DFT results

Formula	Space group	Theory	Result
Rb2NiMnS4	Fddd, No. 70	r²SCAN+rVV10	plasma frequency 1.81 eV; v_F,rms 2.93 ×10⁵ m/s; λ × ρ_0 49.2 ×10⁻¹⁶ Ω m²; minimum plasma energy ħω_p 0.14 eV; maximum plasma frequency 3.06 eV; ρλ along the most favorable axis 18.1 ×10⁻¹⁶ Ω m²
Y2PdGe3	Pmm2, No. 25	DFT (r2SCAN)	plasma frequency 3.81 eV; v_F,rms 5.77 ×10⁵ m/s; λ × ρ_0 21.5 ×10⁻¹⁶ Ω m²; minimum plasma energy ħω_p 3.14 eV; maximum plasma frequency 4.32 eV; ρλ along the most favorable axis 17.8 ×10⁻¹⁶ Ω m²
Zr5Ru	P4/mmm, No. 123	DFT (r2SCAN)	plasma frequency 4.25 eV; v_F,rms 3.98 ×10⁵ m/s; λ × ρ_0 11.3 ×10⁻¹⁶ Ω m²; minimum plasma energy ħω_p 2.63 eV; maximum plasma frequency 4.86 eV; ρλ along the most favorable axis 8.60 ×10⁻¹⁶ Ω m²
Sr3CuAu3	C2/m, No. 12	DFT (r2SCAN)	plasma frequency 3.23 eV; v_F,rms 4.44 ×10⁵ m/s; λ × ρ_0 23.9 ×10⁻¹⁶ Ω m²; minimum plasma energy ħω_p 2.89 eV; maximum plasma frequency 3.68 eV; ρλ along the most favorable axis 20.9 ×10⁻¹⁶ Ω m²
epsilon-iron monosilicide	-	DFT (r2SCAN)	plasma frequency 1.64 eV; v_F,rms 1.90 ×10⁵ m/s; λ × ρ_0 35.2 ×10⁻¹⁶ Ω m²
Cs7Au4F	C2/m	DFT (r2SCAN)	plasma frequency 1.32 eV; v_F,rms 2.44 ×10⁵ m/s; λ × ρ_0 74.2 ×10⁻¹⁶ Ω m²; minimum plasma energy ħω_p 1.19 eV; maximum plasma frequency 1.46 eV; ρλ along the most favorable axis 61.2 ×10⁻¹⁶ Ω m²
Ce2AmN3	Immm, No. 71	DFT (r2SCAN)	plasma frequency 1.45 eV; v_F,rms 1.01 ×10⁵ m/s; λ × ρ_0 30.4 ×10⁻¹⁶ Ω m²; minimum plasma energy ħω_p 0.63 eV; maximum plasma frequency 2.17 eV; ρλ along the most favorable axis 13.3 ×10⁻¹⁶ Ω m²
Mg2AgAuGa	P2_1/m, No. 11	DFT (r2SCAN)	plasma frequency 5.63 eV; v_F,rms 8.93 ×10⁵ m/s; λ × ρ_0 14.8 ×10⁻¹⁶ Ω m²; minimum plasma energy ħω_p 4.45 eV; maximum plasma frequency 6.56 eV; ρλ along the most favorable axis 11.4 ×10⁻¹⁶ Ω m²
RbPbBi	Imm2, No. 44	r²SCAN+rVV10	plasma frequency 3.96 eV; v_F,rms 10.6 ×10⁵ m/s; λ × ρ_0 33.5 ×10⁻¹⁶ Ω m²; minimum plasma energy ħω_p 0.41 eV; maximum plasma frequency 4.86 eV; ρλ along the most favorable axis 22.2 ×10⁻¹⁶ Ω m²
PtCuAl	C2/m, No. 12	DFT (r2SCAN)	plasma frequency 6.80 eV; v_F,rms 8.45 ×10⁵ m/s; λ × ρ_0 9.60 ×10⁻¹⁶ Ω m²; minimum plasma energy ħω_p 6.29 eV; maximum plasma frequency 7.69 eV; ρλ along the most favorable axis 8.02 ×10⁻¹⁶ Ω m²
Au4AlP10	R3m, No. 160	DFT (r2SCAN)	plasma frequency 1.85 eV; v_F,rms 3.00 ×10⁵ m/s; λ × ρ_0 47.1 ×10⁻¹⁶ Ω m²; minimum plasma energy ħω_p 0.82 eV; maximum plasma frequency 2.20 eV; ρλ along the most favorable axis 34.1 ×10⁻¹⁶ Ω m²
Ba2SrCu3O6	P4/mmm, No. 123	r²SCAN+U	plasma frequency 1.95 eV; v_F,rms 2.39 ×10⁵ m/s; λ × ρ_0 35.6 ×10⁻¹⁶ Ω m²; minimum plasma energy ħω_p 0.11 eV; maximum plasma frequency 2.38 eV; ρλ along the most favorable axis 23.8 ×10⁻¹⁶ Ω m²
LaCu5Al7	Imm2	DFT (r2SCAN)	plasma frequency 4.64 eV; v_F,rms 7.14 ×10⁵ m/s; λ × ρ_0 17.2 ×10⁻¹⁶ Ω m²; minimum plasma energy ħω_p 4.16 eV; maximum plasma frequency 5.30 eV; ρλ along the most favorable axis 13.2 ×10⁻¹⁶ Ω m²
Sr4Zn6F19	I23, No. 197	DFT (r2SCAN)	plasma frequency 2.02 eV; v_F,rms 5.55 ×10⁵ m/s; λ × ρ_0 66.5 ×10⁻¹⁶ Ω m²
MgAg2In2	Pmmn, No. 59	DFT (r2SCAN)	plasma frequency 6.71 eV; v_F,rms 11.8 ×10⁵ m/s; λ × ρ_0 13.4 ×10⁻¹⁶ Ω m²; minimum plasma energy ħω_p 5.39 eV; maximum plasma frequency 7.51 eV; ρλ along the most favorable axis 10.9 ×10⁻¹⁶ Ω m²
CaPd3Al	Cm	DFT (r2SCAN)	plasma frequency 3.85 eV; v_F,rms 6.13 ×10⁵ m/s; λ × ρ_0 21.2 ×10⁻¹⁶ Ω m²; minimum plasma energy ħω_p 3.32 eV; maximum plasma frequency 4.68 eV; ρλ along the most favorable axis 15.1 ×10⁻¹⁶ Ω m²